Calculated properties

r2SCAN meta-GGA run on orthorhombic B6Eu3Rh8 (Fmmm, #69) finished: energy above the convex hull = 0.0 meV/atom, E_coh = 5.83 eV/atom, D(EF) = 0.53 per eV per atom, Sommerfeld parameter γ from the bare DOS at EF = 21.2 mJ/(mol K²), density = 9.58 g cm⁻³
PBEsol+DMFT run on monoclinic CoSn (P21/c, #14) finished: linear specific heat coefficient γ = 3.002 mJ/(mol K²)
r2SCAN meta-GGA run on Bi-doped Au5Sn (Bi on 2/4 Sn sites) finished: relative formation volume = -4.47 %, ΔHf = 0.0257 eV/atom, energy above competing phases = 0.058 eV/atom
PET-OMAD-S (machine-learned potential) run on PtCu3 (Pm-3m) finished: softest optical mode frequency at q = 0 (negative if unstable) = 134.4 cm^-1, average linear thermal expansion coefficient at room temperature = 13.64 ppm/°C, Gruneisen gamma at room temperature = 2.365, constant-pressure heat capacity (Cp) at room temperature = 97.64 J/(mol K), S at 298.15 K = 139.64 J/(mol K)
PBEsol+DMFT run on Co5Cu (P-6m2), (11-20) surface, 3.7 Å film finished: linear specific heat coefficient γ = 234.84 mJ/(mol K²)
PBEsol+DMFT at 600 K, paramagnetic run on SrRuO3 (P63/mmc), double counting: following, bands: pbesol, kelvin: 600 finished: PM-state E_gap (DMFT) = 0.0 eV, DMFT mass enhancement = 1.84, DMFT Sommerfeld coefficient per mole of formula units = 21.0 mJ/(mol K²), largest long-lived local moment along one axis in paramagnetic DMFT = 0.70 Bohr magnetons, max. local √⟨m_z²⟩ (DMFT) = 1.65 Bohr magnetons [lab value: SrRuO3 (Pnma): Sommerfeld coefficient 33 mJ/(mol K²); SrRuO3 (phase not stated): band gap 0 eV (metallic, no gap)]
r2SCAN meta-GGA run on Mg2AgBi (P4/mmm) finished: energy above the convex hull = 150 meV/atom, E_coh = 2.25 eV/atom, D(EF) = 0.27 per eV per atom, Sommerfeld parameter γ from the bare DOS at EF = 2.52 mJ/(mol K²), density = 6.87 g cm⁻³, formation energy with SOC = -0.090 eV/atom
PBEsol+DMFT run on rhombohedral Ag3Co4 (R-3m, #166) finished: linear specific heat coefficient γ = 104.72 mJ/(mol K²)
a learned potential, harmonic, at constant volume, without any electrons' part, on a structure that the potential relaxed and DFT didn't run on Sc5Sn3 (P63/mcm), element: Sc finished: constant-volume heat capacity CV at 298 K (MLIP, harmonic approximation) = 188.0 J/(mol K)
r2SCAN meta-GGA run on In2CrS4 (Imma) finished: S_vib at 50 K = 23.8 J/(mol K), S_vib at 100 K = 71.4 J/(mol K), S_vib at 200 K = 157.5 J/(mol K), S_vib at 298 K = 219.1 J/(mol K), S_vib at 600 K = 335.3 J/(mol K), S_vib at 1000 K = 423.5 J/(mol K)
r2SCAN meta-GGA run on BaAgAuSn2 (I-4m2) finished: energy above the convex hull = 16 meV/atom, E_coh = 3.49 eV/atom, D(EF) = 0.35 per eV per atom, Sommerfeld parameter γ from the bare DOS at EF = 4.10 mJ/(mol K²), density = 8.42 g cm⁻³, formation energy with SOC = -0.527 eV/atom
r2SCAN meta-GGA run on cubic EuGePt (P213, #198) finished: energy above the convex hull = 0.0 meV/atom, E_coh = 4.93 eV/atom, D(EF) = 0.46 per eV per atom, Sommerfeld parameter γ from the bare DOS at EF = 3.27 mJ/(mol K²), density = 10 g cm⁻³, formation energy with SOC = -1.005 eV/atom
r2SCAN, harmonic run on rhombohedral AuBa2LaO6 (R-3, #148), element: Au finished: ratio of the frequencies just above and just below the lowest phonon gap in r2SCAN (1 for a gapless spectrum) = 1.16, zero-point energy (r2SCAN) = 51.4 meV/atom, lattice vibrational entropy (r2SCAN, T = 298 K) = 273 J/(mol K), mean vibration frequency of gold atoms with the r²SCAN meta-GGA = 206 cm^-1, gold mean force constant ⟨F⟩ calculated with r2SCAN = 754 N/m, r2SCAN rms vibrational amplitude of Au per Cartesian direction at 0 K = 0.0251 angstrom
r2SCAN meta-GGA run on chalcopyrite BeSiAs2 (I-42d) finished: S_vib at 50 K = 6.0 J/(mol K), S_vib at 100 K = 23.6 J/(mol K), S_vib at 200 K = 59.6 J/(mol K), S_vib at 298 K = 89.6 J/(mol K), S_vib at 600 K = 151.6 J/(mol K), S_vib at 1000 K = 200.8 J/(mol K)
r2SCAN meta-GGA run on cubic CeMgNi4 (F-43m, #216) finished: energy above the convex hull = 0.0 meV/atom, E_coh = 4.38 eV/atom, D(EF) = 0.28 per eV per atom, Sommerfeld parameter γ from the bare DOS at EF = 3.96 mJ/(mol K²), density = 7.86 g cm⁻³
PBEsol+DMFT run on Ti2TaNi (P4/mmm) finished: linear specific heat coefficient γ = 8.020 mJ/(mol K²)
r2SCAN meta-GGA run on rhombohedral Mg2SiZn3 (R-3m, #166) finished: energy above the convex hull = 136 meV/atom, E_coh = 2.10 eV/atom, D(EF) = 0.28 per eV per atom, Sommerfeld parameter γ from the bare DOS at EF = 4.02 mJ/(mol K²), density = 4.63 g cm⁻³
r2SCAN meta-GGA run on orthorhombic Bi2Ir2Zr5 (Cmce, #64) finished: energy above the convex hull = 0.0 meV/atom, E_coh = 5.95 eV/atom, D(EF) = 0.78 per eV per atom, Sommerfeld parameter γ from the bare DOS at EF = 16.56 mJ/(mol K²), density = 10.08 g cm⁻³, formation energy with SOC = -0.694 eV/atom
PBEsol+DMFT run on Hf2V2CN2 (Imm2) finished: linear specific heat coefficient γ = 16.093 mJ/(mol K²)
r2SCAN+rVV10 run on Sr2BiGeS5 (Cmc21) finished: energy above the convex hull = 36 meV/atom, E_coh = 4.21 eV/atom, D(EF) = 0.04 per eV per atom, Sommerfeld parameter γ from the bare DOS at EF = 0.81 mJ/(mol K²), density = 4.63 g cm⁻³, formation energy with SOC = -1.305 eV/atom
DFT (PBEsol) run on SrMg5Sb4 (P-3m1) finished: softest optical mode frequency at q = 0 (negative if unstable) = 45.22 cm^-1, average linear thermal expansion coefficient at room temperature = 16.18 ppm/°C, Gruneisen gamma at room temperature = 1.465, constant-pressure heat capacity (Cp) at room temperature = 242.2 J/(mol K), S at 298.15 K = 382.0 J/(mol K)
r2SCAN+U run on tetragonal GeO4V (I-4, #82) finished: Cv (T = 50 K) = 22.8 J/(mol K), Cv (T = 100 K) = 48.6 J/(mol K), Cv (T = 200 K) = 84.6 J/(mol K), Cv (T = 298 K) = 106.8 J/(mol K), Cv (T = 600 K) = 134.4 J/(mol K), Cv (T = 1000 K) = 143.4 J/(mol K)
r2SCAN meta-GGA run on orthorhombic Nb3Rh4Zn (Pmma, #51) finished: energy above the convex hull = 59 meV/atom, E_coh = 5.78 eV/atom, D(EF) = 0.57 per eV per atom, Sommerfeld parameter γ from the bare DOS at EF = 10.72 mJ/(mol K²), density = 10.37 g cm⁻³
r2SCAN meta-GGA run on tetragonal Ca4Co3In16 (P4/mmm, #123) finished: energy above the convex hull = 52 meV/atom, E_coh = 2.91 eV/atom, D(EF) = 0.41 per eV per atom, Sommerfeld parameter γ from the bare DOS at EF = 22.3 mJ/(mol K²), density = 6.83 g cm⁻³